Task: estimate the r²SCAN+rVV10 result for the tetragonal magnesium fluoride (100)/cubic hafnium nitride (100) interface (remark: this method missed its lab check).
Answer: out-of-plane static ε_r of the film 5.33

Q: What does r²SCAN+rVV10 give for Pca21 HfO2(100) on I4/mmm WSi2(001) (remark: this method missed its lab check)?
A: The out-of-plane static ε_r of the film is 18.5.